{"compound": "PdNi3Ti2ZrAs4", "space_group": "Pm, #6", "method": "r2SCAN", "heat of formation [eV/atom]": -0.78}
{"compound": "defect chalcopyrite zinc aluminum telluride", "system": "interstitial hydrogen (H_i)", "method": "DD-RSH-CAM", "charge-state transition level (-/+) referenced to the VBM [eV]": 1.27, "charge-state transition level (-/+) under the CBM [eV]": 1.43}
{"compound": "strontiofluorite (strontium difluoride)", "method": "r2SCAN", "Pugh's ductility index (B/G)": 2.09, "longitudinal sound velocity [km/s]": 5.32, "speed of sound (transverse waves) [km/s]": 2.88, "mean sound speed [km/s]": 3.21, "Debye characteristic temperature [K]": 378, "minimum lattice thermal conductivity [W m⁻¹ K⁻¹]": 0.96, "observed": "longitudinal speed of sound 5.248 km/s (fluorite, 295 K, Hill average of single-crystal constants, ultrasonic pulse), transverse speed of sound 2.845 km/s (300 K, Hill average of single-crystal elastic constants), Debye temperature 380 K"}
{"compound": "zircon-type hafnium orthosilicate", "system": "pair made of a missing oxygen atom and nitrogen on the oxygen site (VO–NO)", "method": "HSE06", "net spin moment at charge +3 [Bohr magnetons]": 0, "net spin moment at charge +2 [Bohr magnetons]": 1, "net spin moment at charge +1 [Bohr magnetons]": 0, "net spin moment at charge -1 [Bohr magnetons]": 0, "net spin moment at charge -3 [Bohr magnetons]": 0}